First-principles data

* Sr16Ge15TaO48 in Fm-3m: r2SCANh volume of the conventional unit cell (320 atoms) 3562 Å³